B3LYP predicts that hexagonal Sc5Sn3 in #193 has a magnetic moment of 0.00 μB/formula unit.

rev-vdW-DF2 predicts that trigonal V2TiS4Se2 in #156 (remark: another spin order may be lower) has a magnetic moment of 1.50 μB/formula unit.